monoclinic CoFeAm$_{2}$O$_{6}$ (space group #14) was studied in r2SCAN+U, where its atomic volume equals 11.2 Å^3/atom. Within PBEsol, monoclinic CdSn$_{5}$Te$_{6}$ (space group #12) ((001) in-plane biaxial strain of +3%) is found to have an atomic volume of 31.1 Å^3/atom. Within LDA, orthorhombic ZrSSe (space group #62) is found to have an atomic volume of 20.4 Å^3/atom. orthorhombic Mg$_{2}$GeS$_{4}$ (space group #62) was studied in r2SCAN+rVV10, where its atomic volume equals 20.3 Å^3/atom. Within HSE06, cubic Hf$_{6}$WSi (space group #200) is found to have an atomic volume of 20.3 Å^3/atom. W2ZnSe4 (space group Fd-3m) was studied in PET-MAD-S 1.6 (machine-learned potential), where its atomic volume equals 20.8 Å^3/atom. orthorhombic CoPdNi (space group #44) ((001) in-plane biaxial strain of -1.6%) was studied in MACE-MPA-0 (machine-learned potential), where its atomic volume equals 12.4 Å^3/atom. tetragonal CoNiAl$_{2}$ (space group #123) was studied in r²SCAN, where its atomic volume equals 11.7 Å^3/atom. Ca2NiAuN (space group P4/mmm) was studied in r2SCAN+rVV10, where its atomic volume equals 17.6 Å^3/atom. Within r²SCAN, orthorhombic MgNb$_{8}$O$_{14}$ (space group #55) is found to have an atomic volume of 11.8 Å^3/atom. Within MACE-MPA-0+D3(BJ) (machine-learned potential), rhombohedral BaCaBiPO$_{6}$ (space group #146) is found to have an atomic volume of 13.1 Å^3/atom. monoclinic La$_{6}$P$_{5}$F (space group #12) was studied in r2SCAN+rVV10, where its atomic volume equals 26.2 Å^3/atom.